Computed values

- CuSiO3·H2O in #148: r2SCAN, Reuss's bound at 300 K bulk modulus 97 GPa
- LuMnO3 in P63cm: HSEsol bulk modulus 188 GPa
- TcC3O3Cl in #217: r2SCAN+rVV10 bulk modulus 15 GPa
- Al2SiTe in #122: DFT-PBEsol bulk modulus 57 GPa
- ThCr2Si2-type BaRh2As2: DFT (r2SCAN) bulk modulus 82 GPa
- CaFeAs2 in P21/m: DFT (r2SCAN) bulk modulus 60 GPa
- Ba-Zn-Ga compound Ba3Zn2Ga2 in #12: DFT (r2SCAN) bulk modulus 24 GPa
- Ti2Ta3W in P-1: DFT (r2SCAN) bulk modulus 182 GPa
- ZrTi2Ge (zirconium titanium germanide) in #63: DFT (r2SCAN) bulk modulus 126 GPa
- La-Y-Mg compound La5YMg4 in #123: DFT (r2SCAN) bulk modulus 34 GPa
- Ba2ZrPtO6 in Fm-3m: DFT-PBEsol bulk modulus 176 GPa
- Y2Ni4AlGe3 (yttrium nickel aluminum germanide) in #115: SevenNet-0 (machine-learned potential) bulk modulus 115 GPa